Calculations on PbYbF7 (P2_1) with r2SCAN meta-GGA yield a ΔE_hull of 0.0 meV/atom, an E_coh of 4.21 eV atom⁻¹, a calculated density of 6.30 g/cc and a ΔHf (incl. SOC) of -2.967 eV atom⁻¹.

With r2SCAN meta-GGA, we obtain for Ca3Cu4Si4 (Immm) an imaginary part of the dielectric constant due to interband transitions at 0.5 eV of 43, an imaginary part of the dielectric constant due to interband transitions at 0.75 eV of 26, an imaginary part of the dielectric constant due to interband transitions at 1 eV of 20, an imaginary part of the dielectric constant due to interband transitions at 1.25 eV of 14, an imaginary part of the dielectric constant due to interband transitions at 1.5 eV of 10 and an imaginary part of the dielectric constant due to interband transitions at 2 eV of 9.4.

With PET-OMat-S (machine-learned potential), we obtain for NiWF6 (R-3) (remark: without LO-TO splitting) an ω_max(Γ) of 623 cm⁻¹.

Calculations on LiIn2CrBr6 (P2_1/c) with r2SCAN+U+rVV10 yield a total magnetic moment per atom of 0.3 μB/atom.

Calculations on Na4AuTl (Fmmm) with r2SCAN meta-GGA (remark: metallic, and in good metals electrons carry most of the heat) yield a Pugh's ductility index (B/G) of 2.75, a speed of sound (longitudinal) of 2.45 km s⁻¹, a transverse acoustic velocity of 1.21 km s⁻¹, a mean sound velocity vm of 1.36 km s⁻¹, a Debye temperature (ΘD) of 136 K and a minimum lattice thermal conductivity κ_min of 0.31 W m⁻¹ K⁻¹.

With SevenNet-l3i5 (machine-learned potential), we obtain for Sc3RhRu2Ge3 (Amm2) a volume of 17 Å³/atom.

Calculations on electron carriers in BaYZn3GaO7 (P6_3mc) with HSE06+SOC yield a thermopower at 900 K for a doping level of 1e+18 cm⁻³ of -500 μV/K, a thermopower at 900 K for a doping level of 1e+19 cm⁻³ of -304 μV/K and a thermopower at 900 K for a doping level of 1e+20 cm⁻³ of -131 μV/K.

Calculations on C13H17N7O (P-1) with HSE06 hybrid DFT yield a calculated band gap Eg of 4.1 eV.

Calculations on TaNi2Ru (Cmcm) with r2SCAN meta-GGA yield a shear modulus of 100 GPa and a Young's modulus (Y) of 266 GPa.

With r2SCAN+rVV10, we obtain for Ca3YSc3Te8 (R-3m) an average volume of calcium atoms by Bader partitioning of 14.4 Å^3, an average volume of yttrium atoms by Bader partitioning of 16.3 Å^3, an average volume of scandium atoms by Bader partitioning of 12.4 Å^3 and an average volume of tellurium atoms by Bader partitioning of 43.8 Å^3.

With strained cells' levels (r2SCAN, without spin-orbit coupling), we obtain for Ga4SnTe9 (P4) (temperature: 600, bands: hse06, carriers: electrons, doping: 19) an electron deformation potential of 1.0 eV.

Calculations on maldonite (Au2Bi) with r2SCAN+SOC (remark: The undoped crystal's own electrons and holes change the coefficient by 10 μV/K or more up to 10²¹ per cm³ at 300 K, up to 10²¹ at 600 K and up to 10²¹ at 900 K, and the second set's often at heavier doping and lower temperature too. Those values, of which some even have their sign reversed, hang on the overlap, and on giving electrons and holes the same relaxation time. r2SCAN can close a real gap) yield an intrinsic Seebeck coefficient at 300 K with DOS scattering of -3 μV/K, an intrinsic Seebeck coefficient at 600 K with DOS scattering of -7 μV/K and an intrinsic Seebeck coefficient at 900 K with DOS scattering of -12 μV/K.